First-principles data

Task: estimate the AM05 result for Cr2TiS4 in C2/m.
Answer: magnetic moment 5.91 μB/formula unit

Task: estimate the r2SCAN+rVV10 result for Ta2TiO7 in P21/c.
Answer: magnetic moment 0.00 μB/formula unit

Q: What does r2SCAN give for NiNaIO6 in P312?
A: The magnetic moment is 0.00 μB/formula unit.

Task: estimate the AM05+SOC result for CoCeSi2 in Cmcm.
Answer: magnetic moment 0.44 μB/formula unit